{"formula": "TiTaO₄ (titanium tantalum oxide)", "sg": "I4₁md", "xc": "r²SCAN+U, Reuss's bound at 300 K", "Reuss bulk modulus at 300 K by r2SCAN+U [GPa]": 220.2}